When monoclinic double perovskite NbO6Sr2Y (for T = 300 K) is calculated with DFT-r2SCAN, the heat-carrier mean free path (median) is 22 nm, the median phonon group velocity (heat-carrying modes) is 3.0 km s⁻¹ and the median phonon lifetime (heat-carrying modes) is 6.2 ps.
When monoclinic CuF6Pt (space group No. 9) (for T = 600 K) is calculated with DFT-r2SCAN, the heat-carrier mean free path (median) is 5.7 nm, the median phonon group velocity (heat-carrying modes) is 1.9 km s⁻¹ and the median phonon lifetime (heat-carrying modes) is 2.9 ps.
We ran r2SCAN+rVV10 on monoclinic AgAlCl5 (space group No. 15) (for T = 300 K) and found that its heat-carrier mean free path (median) is 2.5 nm, its median phonon group velocity (heat-carrying modes) is 1.5 km s⁻¹ and its median phonon lifetime (heat-carrying modes) is 1.7 ps.
When tetragonal BaMn2Sb2 (space group No. 139) (for T = 300 K) is calculated with r2SCAN+rVV10, the heat-carrier mean free path (median) is 18 nm, the median phonon group velocity (heat-carrying modes) is 1.6 km s⁻¹ and the median phonon lifetime (heat-carrying modes) is 10 ps.
When trigonal GaIrLaO6 (space group No. 163) (for T = 600 K) is calculated with DFT-r2SCAN, the heat-carrier mean free path (median) is 6.6 nm, the median phonon group velocity (heat-carrying modes) is 2.6 km s⁻¹ and the median phonon lifetime (heat-carrying modes) is 2.7 ps.
We ran r2SCAN+U on rhombohedral F6ScW (space group No. 148) (for T = 300 K) and found that its heat-carrier mean free path (median) is 13 nm, its median phonon group velocity (heat-carrying modes) is 2.8 km s⁻¹ and its median phonon lifetime (heat-carrying modes) is 4.2 ps.
When rhombohedral B2Ba2O6Sr (space group No. 166) (for T = 300 K) is calculated with DFT-r2SCAN, the heat-carrier mean free path (median) is 6.7 nm, the median phonon group velocity (heat-carrying modes) is 2.2 km s⁻¹ and the median phonon lifetime (heat-carrying modes) is 3.1 ps.
We ran DFT-r2SCAN on tetragonal Ba3O6Sc2 (space group No. 139) (for T = 600 K) and found that its heat-carrier mean free path (median) is 7.1 nm, its median phonon group velocity (heat-carrying modes) is 2.7 km s⁻¹ and its median phonon lifetime (heat-carrying modes) is 3.0 ps.
We ran DFT-r2SCAN on Ag2InAlO4 (space group P-3m1) (at 600 K) and found that its heat-carrier mean free path (median) is 16 nm, its median phonon group velocity (heat-carrying modes) is 3.4 km s⁻¹ and its median phonon lifetime (heat-carrying modes) is 5.3 ps.
When MgTiRhGa (space group F-43m) (at 300 K) is calculated with DFT-r2SCAN, the heat-carrier mean free path (median) is 22 nm, the median phonon group velocity (heat-carrying modes) is 2.8 km s⁻¹ and the median phonon lifetime (heat-carrying modes) is 7.2 ps.
When trigonal Gd2GeI2 (space group No. 164) (for T = 300 K) is calculated with r2SCAN+rVV10, the heat-carrier mean free path (median) is 38 nm, the median phonon group velocity (heat-carrying modes) is 1.7 km s⁻¹ and the median phonon lifetime (heat-carrying modes) is 23 ps.
When Bi4Ru2O11 (space group P-1) (at 300 K) is calculated with DFT-r2SCAN, the heat-carrier mean free path (median) is 22 nm, the median phonon group velocity (heat-carrying modes) is 2.0 km s⁻¹ and the median phonon lifetime (heat-carrying modes) is 10 ps.
We ran DFT-r2SCAN on rhombohedral Cr3Cu2S8Ti (space group No. 166) (for T = 600 K) and found that its heat-carrier mean free path (median) is 90 nm, its median phonon group velocity (heat-carrying modes) is 3.1 km s⁻¹ and its median phonon lifetime (heat-carrying modes) is 20 ps.
We ran r2SCAN+rVV10 on hexagonal CuSbSr (space group No. 194) (for T = 600 K) and found that its heat-carrier mean free path (median) is 13 nm, its median phonon group velocity (heat-carrying modes) is 2.2 km s⁻¹ and its median phonon lifetime (heat-carrying modes) is 6.4 ps.
When tetragonal Bi2HfNi4Sb2Zr2 (space group No. 121) (for T = 600 K) is calculated with DFT-r2SCAN, the heat-carrier mean free path (median) is 39 nm, the median phonon group velocity (heat-carrying modes) is 2.4 km s⁻¹ and the median phonon lifetime (heat-carrying modes) is 12 ps.
We ran r2SCAN+rVV10 on Rb2S3 (space group Cmc21) (at 300 K) and found that its heat-carrier mean free path (median) is 14 nm, its median phonon group velocity (heat-carrying modes) is 1.7 km s⁻¹ and its median phonon lifetime (heat-carrying modes) is 7.1 ps.